First-principles data

BEEF-vdW run on Ni4AuIn in C2/m, no. 12 finished: unit cell volume = 165.7 Å³, number of formula units Z = 2
DFT-r2SCAN run on In4NAs3 in Amm2, no. 38 finished: volume of the unit cell = 397.2 Å³, number of formula units Z = 2
DFT-r2SCAN run on Sc6Zn6SnPb2 in C2/m, no. 12 finished: unit cell volume = 590.5 Å³, number of atoms in the cell = 30
PET-OMat-S (machine-learned potential) run on Li8Ge in I4/mmm, no. 139 finished: unit cell volume = 314.0 Å³, number of formula units Z = 2, volume per atom = 17.44 Å³
HSEsol run on GdPt in Pnma, no. 62 finished: cell volume V (8 atoms) = 176.5 Å³
r2SCAN+rVV10 run on NaBaBi in P63/mmc, no. 194 finished: cell volume = 222.7 Å³, number of formula units Z = 2, volume per atom = 37.12 Å³
DFT-r2SCAN run on Cu3Au-type NaPb3 finished: unit-cell volume (Z = 1) = 117.1 Å³
DFT-r2SCAN run on V3WIr6 in P21/m, no. 11 finished: unit-cell volume (20 atoms) = 280.4 Å³
DFT-r2SCAN run on Fe3Co4 in Fmmm finished: unit-cell volume (28 atoms) = 315.4 Å³, volume per atom = 11.26 Å³
DFT-r2SCAN run on Pd8Pt2Cu in C2/m, no. 12 finished: volume of the conventional unit cell (Z = 2) = 323.6 Å³
DFT (LDA) run on InB3As4 in P-43m finished: conventional cell volume (8 atoms) = 135.2 Å³, volume per atom = 16.90 Å³
r2SCAN+rVV10 run on Pb3BPO3 in P63/mmc finished: unit cell volume = 287.3 Å³, number of atoms in the cell = 16, volume per atom = 17.96 Å³
r2SCAN+U run on Ra2NiPaO6 in Fm-3m, no. 225 finished: unit-cell volume (40 atoms) = 603.6 Å³
RPBE run on Pb2O3 in P21/c, no. 14 finished: volume of the unit cell (Z = 4) = 341.8 Å³, volume per atom = 17.09 Å³
DFT-r2SCAN run on TaW2Mo5 in P42/mmc, no. 131 finished: cell volume V (16 atoms) = 255.0 Å³, volume per atom = 15.94 Å³
DFT-HSE06 run on NaAuBr4 in P-42c, no. 112 finished: unit cell volume (Z = 2) = 436.3 Å³
DFT-PBEsol run on YAgSi in P-6m2 finished: unit-cell volume = 58.79 Å³, number of atoms in the cell = 3, volume per atom = 19.60 Å³
rigid-ion Morse (force field) run on Li2ZnGeO4 in C2/m, no. 12 finished: volume of the conventional unit cell (16 atoms) = 140.2 Å³
DFT-HSE06 run on WC-type TaC in P-6m2 finished: cell volume V = 22.82 Å³, number of formula units Z = 1
DFT-r2SCAN run on Hg4Sn2SiGeAs8 in Amm2 finished: unit cell volume = 853.8 Å³, number of formula units Z = 2
DFT-PBEsol run on PbO2 in Pnma finished: unit cell volume (Z = 4) = 160.8 Å³, volume per atom = 13.40 Å³
DFT-r2SCAN run on Sr6GeN2 in C2/m, no. 12 finished: unit cell volume (Z = 2) = 570.1 Å³
DFT-PBEsol run on CuS in F-43m, no. 216 finished: unit cell volume = 134.5 Å³, number of atoms in the cell = 8
r2SCAN+rVV10 run on RuIrSb6 in C2/m, no. 12 finished: unit cell volume = 801.6 Å³, number of atoms in the cell = 32, volume per atom = 25.05 Å³
DFT-PBEsol run on ZrNbSi2 in Pmmm, no. 47 finished: conventional cell volume (4 atoms) = 65.80 Å³, volume per atom = 16.45 Å³
HISS run on AuGaSe2 in P-4m2, no. 115 finished: cell volume V (4 atoms) = 96.73 Å³
DFT-r2SCAN run on Y3Mg3PdGa2 in P-62m, no. 189 finished: conventional cell volume (9 atoms) = 200.3 Å³
SOGGA run on BaCdBiF in P4/nmm, no. 129 finished: unit cell volume (8 atoms) = 203.4 Å³
DFT-PBE run on ordered Sn0.375Ge0.625 in P-43m, no. 215 finished: conventional cell volume (8 atoms) = 227.4 Å³
r2SCAN+rVV10 run on Cs2RbLuF6 in Fm-3m, no. 225 finished: unit cell volume (Z = 4) = 856.0 Å³
r2SCAN+rVV10 run on LiCa2AlC2 in Ibam, no. 72 finished: unit cell volume (Z = 4) = 327.8 Å³, volume per atom = 13.66 Å³
r2SCAN+rVV10 run on Sn2GeO4 in P21/c, no. 14 finished: unit-cell volume = 429.0 Å³, number of atoms in the cell = 28